DFT results

compound & symmetry & theory & result \\
\hline
tetragonal Mn$_{5}$Ge$_{3}$ & I4/mcm, No. 140 & r²SCAN & unit cell volume 451.0 Å³; number of formula units Z 4; volume per atom 14.09 Å³ \\
hexagonal DyCsS$_{2}$ & P6$_{3}$/mmc, No. 194 & r2SCAN+rVV10 & unit cell volume 227.8 Å³; number of formula units Z 2 \\
CoAl6 & I4/mmm & PBE & volume of the conventional unit cell (14 atoms) 209.9 Å³ \\
rhombohedral ErRbTe$_{2}$ & R$\bar{3}$m, No. 166 & MACE-MPA-0 (machine-learned potential) & unit cell volume (hexagonal axes, 12 atoms) 449.5 Å³ \\
rhombohedral CsBiSe$_{2}$ & R$\bar{3}$m, No. 166 & PBEsol & cell volume (hexagonal axes, 12 atoms) 396.5 Å³; volume per atom 33.04 Å³ \\
hexagonal Ga$_{2}$La & P6/mmm, No. 191 & PET-OMat-S (machine-learned potential) & unit cell volume (3 atoms) 72.46 Å³ \\
orthorhombic Au$_{2}$Mg$_{3}$Sc & Pmc2$_{1}$, No. 26 & r²SCAN & conventional cell volume (Z = 2) 237.4 Å³ \\
Cr4GaAlC2 & P-6m2 & PBEsol & unit cell volume (8 atoms) 86.10 Å³ \\
Al$_{2}$BiSbO$_{8}$ & Cmmm, orthorhombic & PET-OMAD-S (machine-learned potential) & unit-cell volume 258.1 Å³; number of atoms in the cell 24; volume per atom 10.75 Å³ \\
tetragonal WLi$_{4}$O$_{5}$ & I4, No. 79 & r²SCAN & unit cell volume 176.6 Å³; number of formula units Z 2; volume per atom 8.830 Å³ \\
monoclinic AlTi$_{2}$BaO$_{6}$ & Cm, No. 8 & MACE-MPA-0 (machine-learned potential) & cell volume V (Z = 2) 228.0 Å³ \\
tetragonal Al$_{4}$Tc$_{5}$Ge$_{6}$ & I4, No. 79 & r²SCAN & unit cell volume (Z = 2) 426.0 Å³ \\
cubic AgNb & Pm$\bar{3}$m, No. 221 & LDA & unit cell volume 34.01 Å³; number of formula units Z 1 \\
monoclinic Al$_{4}$AsP$_{2}$Sb & Cm, No. 8 & PET-OMat-S (machine-learned potential) & unit cell volume (16 atoms) 377.4 Å³; volume per atom 23.59 Å³ \\
hexagonal InAlZr$_{4}$N$_{2}$ & P$\bar{6}$m2, No. 187 & r²SCAN & volume of the conventional unit cell 135.5 Å³; number of formula units Z 1 \\
rhombohedral Nb$_{3}$TiCN$_{3}$ & R3m, No. 160 & r²SCAN & cell volume (hexagonal axes) 254.9 Å³; number of formula units Z 3 \\
tetragonal Sc$_{2}$FeSi$_{2}$ & P4/mbm, No. 127 & PBEsol & unit cell volume 156.8 Å³; number of formula units Z 2 \\
tetragonal Ge$_{2}$SnTiO$_{6}$ & P4/mmm, No. 123 & revTPSS & unit-cell volume 123.2 Å³; number of formula units Z 1 \\
α-AgGaO2 & R-3m & PBEsol & volume of the unit cell (hexagonal axes, 12 atoms) 142.9 Å³; volume per atom 11.91 Å³ \\
tetragonal BiSrO$_{2}$I & I4mm, No. 107 & r²SCAN & volume of the conventional unit cell (Z = 2) 230.7 Å³; volume per atom 23.07 Å³ \\
rhombohedral Al$_{4}$In$_{3}$P$_{4}$Sb$_{3}$ & R3m, No. 160 & PBEsol & volume of the unit cell (hexagonal axes, Z = 3) 1087 Å³ \\
RbSc3In3(NO2)F20 & P-1 & r²SCAN & cell volume 462.3 Å³; number of formula units Z 1 \\
Co2Pt2Cu3 & R3m & EAM (force field) & unit-cell volume (hexagonal axes) 258.7 Å³; number of atoms in the cell 21 \\
Zr3Cu2NiGa3 & P-62m & HSE06 & unit cell volume 144.5 Å³; number of formula units Z 1 \\
orthorhombic Sn$_{3}$AlTi$_{5}$ & Pnma, No. 62 & r²SCAN & volume of the conventional unit cell 680.0 Å³; number of formula units Z 4; volume per atom 18.89 Å³ \\
HfZrO$_{4}$ (HZO) & Pban, No. 50 & r²SCAN & unit cell volume 133.5 Å³; number of atoms in the cell 12 \\
trigonal PtCoHf$_{2}$Ge$_{2}$ & P3m1, No. 156 & HSE06 & unit cell volume (Z = 1) 98.69 Å³ \\
MnP-type iridium monosilicide & - & LDA & unit cell volume 110.9 Å³; number of formula units Z 4 \\
monoclinic PtTiSe$_{4}$ & C2/m, No. 12 & PBE+D3(BJ) & unit cell volume (Z = 2) 249.5 Å³ \\
trigonal InGa$_{5}$N$_{6}$ & P3m1, No. 156 & r²SCAN & volume of the unit cell (12 atoms) 144.5 Å³ \\
NbAu5 & Cmmm & r2SCAN+D3(BJ) & cell volume V (12 atoms) 208.0 Å³; volume per atom 17.33 Å³ \\
orthorhombic BeMn$_{2}$Si$_{3}$ & Amm2, No. 38 & r²SCAN & unit cell volume (Z = 2) 126.2 Å³ \\